Computed values

CaZnSi3O8 [P-1, triclinic], interstitial Mg atom by r2SCAN, against HSE06's band edges -> defect's donor level, below the conduction-band bottom 2.08 eV, defect's deepest level, from the nearer band edge 2.08 eV
Te2SeO7 [Pmn21, orthorhombic], Co incorporated on the Te sublattice by r2SCAN+rVV10, against HSE06's band edges -> defect's donor level, below the conduction-band bottom 4.02 eV, defect's acceptor level, above the valence-band top 0.92 eV, defect's deepest level, from the nearer band edge 1.97 eV, peak of the defect's emission 1.56 eV, defect's classical barrier to capture 0.75 eV
Zn2Si2AsP3 [C2, monoclinic], interstitial H atom by r2SCAN, against HSE06's band edges -> defect's donor level, below the conduction-band bottom 0.73 eV, defect's acceptor level, above the valence-band top 1.17 eV, defect's deepest level, from the nearer band edge 0.73 eV, formation energy of interstitial H⁺ at the valence-band top, from H2 gas 0.79 eV
Lu2Mo3O12 [Pbcn, orthorhombic], Co incorporated on the Lu sublattice by r2SCAN, against HSE06's band edges -> defect's donor level, below the conduction-band bottom 4.18 eV, defect's acceptor level, above the valence-band top 2.76 eV, defect's deepest level, from the nearer band edge 2.73 eV
LaBiO3 [R3c, rhombohedral], interstitial Fe atom by r2SCAN, against HSE06's band edges -> defect's donor level, below the conduction-band bottom 1.66 eV, defect's acceptor level, above the valence-band top 2.73 eV, defect's deepest level, from the nearer band edge 2.02 eV
pyrite-type PtN2, vanadium incorporated on the Pt sublattice by r2SCAN, against HSE06's band edges -> defect's donor level, below the conduction-band bottom 2.38 eV, defect's acceptor level, above the valence-band top 0.60 eV, defect's deepest level, from the nearer band edge 0.66 eV
Al5C3N [P63/mmc], interstitial Cl by r2SCAN, against HSE06's band edges -> defect's donor level, below the conduction-band bottom 0.49 eV, defect's acceptor level, above the valence-band top 1.91 eV, defect's deepest level, from the nearer band edge 0.49 eV
K3Ta2As4O12Cl [P-3, trigonal], Ge incorporated on the As sublattice by r2SCAN, against HSE06's band edges -> defect's donor level, below the conduction-band bottom 2.07 eV, defect's acceptor level, above the valence-band top 2.21 eV, defect's deepest level, from the nearer band edge 2.07 eV
Cu2CdGeTe2Se2 [C2], interstitial Mg by r2SCAN+rVV10, against HSE06's band edges -> defect's donor level, below the conduction-band bottom 0.16 eV, defect's deepest level, from the nearer band edge 0.24 eV
BaSi4O9 [P321], interstitial Ag by r2SCAN, against HSE06's band edges -> defect's donor level, below the conduction-band bottom 1.22 eV, defect's acceptor level, above the valence-band top 5.23 eV, defect's deepest level, from the nearer band edge 1.22 eV
ScAl3N4 [Cm], interstitial F by r2SCAN, against HSE06's band edges -> defect's donor level, below the conduction-band bottom 3.58 eV, defect's acceptor level, above the valence-band top 1.59 eV, defect's deepest level, from the nearer band edge 1.59 eV
Ga7AlO12 [P-1], interstitial Ag by a hydrogen-like model (on r2SCAN's band mass) (remark: a hydrogen-like estimate) -> defect's donor level, below the conduction-band bottom 0.04 eV
YAl3N4 [Cm, monoclinic], Cu incorporated on the Al sublattice by r2SCAN, against HSE06's band edges -> defect's donor level, below the conduction-band bottom 2.95 eV, defect's acceptor level, above the valence-band top 1.11 eV, defect's deepest level, from the nearer band edge 1.40 eV
Ca2Bi10O17 [P1, triclinic], interstitial P atom by r2SCAN+rVV10, against HSE06's band edges -> defect's donor level, below the conduction-band bottom 0.88 eV, defect's acceptor level, above the valence-band top 2.60 eV, defect's deepest level, from the nearer band edge 1.04 eV
In3Ga5O12 [Ia-3d, cubic], interstitial As atom by a hydrogen-like model (on r2SCAN's band mass) (remark: a hydrogen-like estimate) -> defect's donor level, below the conduction-band bottom 0.01 eV
YAl2N3 [Cmc21, orthorhombic], interstitial Na atom by a hydrogen-like model (on r2SCAN's band mass) (remark: a hydrogen-like estimate) -> defect's donor level, below the conduction-band bottom 0.05 eV, defect's deepest level, from the nearer band edge 0.05 eV